Computed values

Calculations on NpAsTe (space group P21/m, no. 11) with r2SCAN+rVV10 yield a ΔE_hull of 0.0 meV/atom, an E_coh of 4.63 eV/atom, a density of states at the Fermi level of 0.26 per eV per atom, a band value of the electronic specific heat coefficient of 1.86 mJ/(mol K²), a density of 9.34 g cm⁻³ and a DFT+SOC formation energy of -1.088 eV/atom. With r²SCAN, we obtain for Mn2CaAs2 (space group P-3m1, no. 164) a phonon contribution to the entropy (T = 50 K) of 14.0 J/(mol K), a phonon contribution to the entropy (T = 100 K) of 53.5 J/(mol K), a phonon contribution to the entropy (T = 200 K) of 120.5 J/(mol K), a phonon contribution to the entropy (T = 298 K) of 166.5 J/(mol K), a phonon contribution to the entropy (T = 600 K) of 251.0 J/(mol K) and a phonon contribution to the entropy (T = 1000 K) of 314.0 J/(mol K). With PBEsol+DMFT, we obtain for SnTi2P (space group P63/mmc, no. 194) an electronic specific heat coefficient of 12.252 mJ/(mol K²). Calculations on Ti3P2 (space group Pnma, no. 62) with r²SCAN yield a ΔE_hull of 0.0 meV/atom, an E_coh of 5.44 eV/atom, a density of states at the Fermi level of 0.51 per eV per atom, a band value of the electronic specific heat coefficient of 6.00 mJ/(mol K²) and a density of 4.52 g cm⁻³. As measured, Ti3P2 (phase not stated) has a density of 4.646 g/cm³ (X-ray). Calculations on Ag3HfBr8 (space group C222) with r2SCAN+rVV10 yield a ΔE_hull of 29 meV/atom, an E_coh of 3.19 eV/atom, a density of states at the Fermi level of 0.41 per eV per atom, a band value of the electronic specific heat coefficient of 11.5 mJ/(mol K²), a density of 5.57 g cm⁻³ and a DFT+SOC formation energy of -0.853 eV/atom. Calculations on PdAg3YO4 (space group Pnma, no. 62) with PET-MAD, harmonic, at constant volume, on a structure that the potential relaxed and DFT didn't yield a MLIP harmonic CV(298 K) of 189.0 J/(mol K). With r2SCAN+U, we obtain for AlCoCuO4 (space group P4122, no. 91) a density of states at the Fermi level of 0.08 per eV per atom, a band value of the electronic specific heat coefficient of 1.26 mJ/(mol K²) and a density of 5.43 g cm⁻³. Calculations on Ga6YLa (space group P-6m2, no. 187) with r²SCAN yield a ΔE_hull of 35 meV/atom, an E_coh of 3.74 eV/atom, a density of states at the Fermi level of 0.29 per eV per atom, a band value of the electronic specific heat coefficient of 5.44 mJ/(mol K²) and a density of 6.56 g cm⁻³. Calculations on CoMgSc4 (space group F-43m, no. 216) with r²SCAN yield a ΔE_hull of 78 meV/atom, an E_coh of 3.83 eV/atom, a density of states at the Fermi level of 1.09 per eV per atom, a band value of the electronic specific heat coefficient of 15.42 mJ/(mol K²) and a density of 3.42 g cm⁻³. With PBEsol+DMFT, we obtain for rhombohedral perovskite CuLaO3 (+2.4% uniaxial deformation along [11-20], cell otherwise fixed) an electronic specific heat coefficient of 3.800 mJ/(mol K²). With r²SCAN, we obtain for Sn2NiBaGe (space group I4mm, no. 107) a ΔE_hull of 48 meV/atom, an E_coh of 3.89 eV/atom, a density of states at the Fermi level of 0.34 per eV per atom, a band value of the electronic specific heat coefficient of 4.05 mJ/(mol K²), a density of 7.09 g cm⁻³ and a DFT+SOC formation energy of -0.474 eV/atom. With PBEsol+DMFT, we obtain for TaNi5 (space group P-62m) an electronic specific heat coefficient of 14.478 mJ/(mol K²). With r²SCAN, we obtain for Pt3NbTa2 (space group Pmma, no. 51) a ΔE_hull of 4 meV/atom, an E_coh of 7.26 eV/atom, a density of states at the Fermi level of 0.47 per eV per atom, a band value of the electronic specific heat coefficient of 6.66 mJ/(mol K²), a density of 17.82 g cm⁻³ and a DFT+SOC formation energy of -0.696 eV/atom. Calculations on AuRu2Hf3 (space group P4/mmm, no. 123) with PBEsol+DMFT yield an electronic specific heat coefficient of 6.762 mJ/(mol K²). With r²SCAN, we obtain for Au4ZrMg5 (space group P4/mmm, no. 123) a ΔE_hull of 93 meV/atom, an E_coh of 3.27 eV/atom, a density of states at the Fermi level of 0.40 per eV per atom, a band value of the electronic specific heat coefficient of 9.4 mJ/(mol K²), a density of 8.97 g cm⁻³ and a DFT+SOC formation energy of -0.479 eV/atom. Calculations on Ni5Al3 in which lead replaces 4 of 9 aluminum atoms with r²SCAN (remark: it fails the test of stability) yield a relative formation volume ΔVf/V_elements of -9.98 %, a formation energy of -0.1650 eV/atom and an E(compound) − E(competing phases) of 0.1886 eV/atom.